Calculated properties

Compound, Space group, Theory, Remark, Result
AgCu, P4/mmm, DFT-PBEsol, -, unit-cell volume 140.0 Å³; number of formula units Z 5
Sn2CdSe2Te, P3m1, PET-MAD-S 1.6 (machine-learned potential), -, volume of the conventional unit cell 166.9 Å³; number of formula units Z 1
W2Mo, P-3m1, DFT-PBEsol, -, unit-cell volume 46.81 Å³; number of formula units Z 1
ZnSr2, I4/mmm, SevenNet-l3i5 (machine-learned potential), -, cell volume 235.2 Å³; number of formula units Z 2
TaHfGe, Fmmm, MACE-MPA-0 (machine-learned potential), -, cell volume V 428.8 Å³; number of formula units Z 8
PdNiAuZn, P4/nmm, DFT-PBE, -, unit cell volume (Z = 2) 114.3 Å³
PuScSrO6, P-31c, r2SCAN+U, -, unit cell volume 273.8 Å³; number of atoms in the cell 18
PdFe, Pm-3m, EAM (force field), not the ground state, cell volume 26.29 Å³; number of atoms in the cell 2
Mn3Ni4Sn, R-3m, DFT-r2SCAN, -, unit cell volume (hexagonal axes) 313.9 Å³; number of formula units Z 3; volume per atom 13.08 Å³
Nb2SiTe2, R3m, r2SCAN+rVV10, -, "unit cell volume (hexagonal axes, 15 atoms) 337.0 Å³"
BaLi2Te2, Pnma, r2SCAN+rVV10, -, unit cell volume (Z = 4) 579.6 Å³
SiC, P63/mmc, DFT-PBEsol, -, volume of the conventional unit cell (4 atoms) 33.43 Å³
RuNa2I6, R-3, rVV10, -, conventional cell volume (hexagonal axes) 930.7 Å³; number of formula units Z 3; volume per atom 34.47 Å³
rock-salt AgCl, Fm-3m, SevenNet-0 (machine-learned potential), -, volume of the unit cell (Z = 4) 177.2 Å³
AlZr3CN, P-3m1, DFT-PBEsol, -, unit cell volume (12 atoms) 181.5 Å³; volume per atom 15.13 Å³
ScSiS4H, Cm, r2SCAN+rVV10, -, unit cell volume (Z = 2) 292.7 Å³
B2 IrY, Pm-3m, rVV10, -, conventional cell volume 41.38 Å³; number of atoms in the cell 2
Cu3ScP2, P-3m1, DFT-HSE06, -, conventional cell volume (6 atoms) 84.42 Å³
theta-Al2O3, -, DFT-PBE, -, unit cell volume 193.0 Å³; number of atoms in the cell 20; volume per atom 9.650 Å³
MgIr2Zn5, Amm2, DFT-r2SCAN, -, cell volume 224.5 Å³; number of formula units Z 2
In2AsSb, P-4m2, rSCAN, -, unit-cell volume 126.9 Å³; number of formula units Z 1
BiZrMg, P4/nmm, DFT-PBEsol, -, volume of the unit cell (6 atoms) 143.2 Å³
ZnSnO2, P4mm, DFT (LDA), -, cell volume 190.7 Å³; number of formula units Z 3; volume per atom 15.89 Å³
tetragonal perovskite TiPbO3, -, DFT-PBEsol, -, volume of the conventional unit cell 63.17 Å³; number of atoms in the cell 5